Computed values

PBEsol+DMFT gives YNi2SiP [I4mm] a Sommerfeld coefficient of 5.365 mJ/(mol K²).